| Formula | Symmetry | Functional | Lowest optical phonon at the zone centre (negative if imaginary) [cm⁻¹] |
|---|---|---|---|
| La2AsTe | R-3m | SevenNet-l3i5 (machine-learned potential) | 79.33 |
| NbGa | Cmcm | DFT-r2SCAN | 97.04 |